First-principles data

Formula & Space group & System & Functional & Bulk CBM minus lowest unoccupied surface-state energy [eV] & Mean tensile surface stress (τ11 + τ22)/2 [N/m] \\
\hline
ScSbTe₃(101) slab & Pnma & Sb termination above a half layer of Te and Te & r²SCAN+rVV10 & 0.63 & 0.2 \\
beta-BaV₂(P₂O₇)₂(001) slab & - & O termination above PO & r²SCAN+U & 0.20 & 1.0 \\
hexagonal antiperovskite Ba₃BiN(101̄1) slab & - & a half layer of N termination above 2 Ba & r²SCAN+rVV10 & 0.42 & 0.4 \\
ordered MgSe₀.₈S₀.₂(010) slab & Immm & Mg₅Se₄S termination above Mg₅Se₄S & r²SCAN & 0.12 & 1.5 \\
Ca3Si2P4 & P21/c & (100) surface, ending in Ca (out of CaSi) over half a plane of P, Si, 2 Ca, Si (out of CaSi) and P & r²SCAN & 0.81 & 0.1 \\
Sr₂CaBN₃(110) slab & P4/mmm & Sr₂CaBN₃ termination above Sr₂CaBN₃ & r²SCAN & 0.21 & 1.5 \\
CoFeO(PO₄) & Pnma & (010) surface plane, a half layer of Co termination above O & r²SCAN+U & 0.16 & 0.9 \\
Ba₃NiNb₂O₉ (barium nickel niobate) & P3̄m1 & (0001) surface plane, a half layer of Ni termination above BaO₃ & r²SCAN+U & 0.71 & -1.4 \\
C₁₀H₈Br₄CdN₂(010) slab & P2₁/c & H termination above Br, C (out of CN), a half layer of C, H, a half layer of C, a half layer of C, H, a half layer of C, N (out of CN), H and Br & r²SCAN+rVV10 & 0.45 & 0.0 \\
hexagonal antiperovskite Ba₃SbN(101̄1) slab & - & a half layer of N termination above 2 Ba & r²SCAN+rVV10 & 0.34 & 0.4 \\